Computed values

We ran r2SCAN+rVV10 on a-Hf0.59Si0.3Al0.11O1.945 (remark: a learned potential made the glass) and found that its specific mass is 6.44 g cm⁻³.

We ran r2SCAN+rVV10 on trigonal MgPdInSb3 (P3m1, No. 156) and found that its volumetric mass density is 6.22 g cm⁻³, its E_compound − E_competing phases is 84 meV per atom, its E_coh is 3.19 eV atom⁻¹ and its DOS at the Fermi level is 0.25 per eV per atom.

We ran r²SCAN on Zr6RhSn (Pm-3) and found that its volumetric mass density is 7.58 g cm⁻³.

When tetragonal LaTaCuSi (P4/nmm, No. 129) is calculated with r²SCAN, the volumetric mass density is 7.89 g cm⁻³, the E_compound − E_competing phases is 276 meV per atom, the E_coh is 5.36 eV atom⁻¹ and the DOS at the Fermi level is 0.56 per eV per atom.

We ran r²SCAN on Zr2NiGe2 (C2/m) and found that its volumetric mass density is 7.61 g cm⁻³, its E_compound − E_competing phases is 18 meV per atom, its E_coh is 5.59 eV atom⁻¹ and its DOS at the Fermi level is 0.57 per eV per atom.

When hexagonal CoIr2 (P63mc, No. 186) is calculated with r²SCAN, the volumetric mass density is 18.45 g cm⁻³, the E_coh is 6.28 eV atom⁻¹ and the DOS at the Fermi level is 1.13 per eV per atom.

When a-In0.92Mg0.08O1.46 is calculated with r2SCAN+rVV10 (remark: a learned potential made the glass), the gravimetric density is 6.711 g cm⁻³, the Young's modulus is 115.047 GPa, the average cation coordination number is 5.560, the mean bond length ⟨d⟩ is 2.153 angstrom and the formation energy per atom (E_form) is -1.854 eV atom⁻¹.

We ran r²SCAN on Ti3Se (Cmcm) and found that its volumetric mass density is 5.67 g cm⁻³, its E_compound − E_competing phases is 3 meV per atom, its E_coh is 4.85 eV atom⁻¹ and its DOS at the Fermi level is 0.66 per eV per atom.